First-principles data

Compound  Theory  Log10 of the holes per cm³  Log10 of the compensating charge per cm³  Log10 of the solubility per cm³  Supersaturation [eV]
Al-doped 4H-SiC (N_Al = 10^17.9 cm⁻³, T_growth = 2200 °C, anion share = 0.8)  Ours   (r²SCAN)  17.38  13.98  20.62  -2.01